Simulation summary

According to DFT (PBEsol), NbHfN₂ [P6̄m2] has a conventional cell volume (4 atoms) of 43.51 Å³.
According to HSE06 hybrid DFT, Ag₃RhLa₄ [Pmm2] has a conventional cell volume (Z = 1) of 223.4 Å³.
According to HSE06 hybrid DFT, Ga₄AgRu₂ [I4/mmm] has a conventional cell volume of 218.3 Å³, a number of formula units Z of 2 and a volume per atom of 15.59 Å³.
At the EAM (force field) level, Pt₃Pd [I4/mmm] shows a conventional cell volume of 119.2 Å³, a number of formula units Z of 2 and a volume per atom of 14.90 Å³.
At the DFT (PBEsol) level, NiK₂Sr₂O₂Se₂ [I4/mmm] shows a conventional cell volume (18 atoms) of 364.2 Å³.
At the DFT (PBEsol) level, Zr₃TiC₂Ga₂ [P3m1] shows a conventional cell volume of 126.6 Å³ and a number of formula units Z of 1.
According to r2SCAN meta-GGA, IrSr₂BaO₅ [Immm] has a conventional cell volume (Z = 2) of 273.2 Å³.
According to r2SCAN+rVV10, AcNaTe₂ [R3̄m] has a conventional cell volume (hexagonal axes, Z = 3) of 435.7 Å³.
At the PET-OMAD-S (machine-learned potential) level, SnInRh₂ [P4/mmm] shows a conventional cell volume of 65.45 Å³, a number of formula units Z of 1 and a volume per atom of 16.36 Å³.
At the DFT (PBEsol) level, YCaSe₂ [R3̄m] shows a conventional cell volume (hexagonal axes) of 286.4 Å³ and a number of atoms in the cell of 12.
At the DFT (PBEsol) level, Y2Ni2Sn [Immm] shows a conventional cell volume (10 atoms) of 192.8 Å³ and a volume per atom of 19.28 Å³.
At the PET-OMat-S (machine-learned potential) level, Zr₂Te [C2/m] shows a conventional cell volume of 602.6 Å³ and a number of formula units Z of 8.
At the DFT-LDA level, InBaCsTe₃ [C2/m] shows a conventional cell volume (Z = 4) of 987.4 Å³ and a volume per atom of 41.14 Å³.
According to MACE-MPA-0 (machine-learned potential), Pb2ZrSnO6 [Pmm2] has a conventional cell volume (Z = 1) of 147.3 Å³ and a volume per atom of 14.73 Å³.
According to r2SCAN meta-GGA, lonsdaleite Ge has a conventional cell volume of 91.49 Å³ and a number of atoms in the cell of 4.
According to HISS, BiGd₄SbN₄ [P4/mmm] has a conventional cell volume of 219.8 Å³ and a number of atoms in the cell of 10.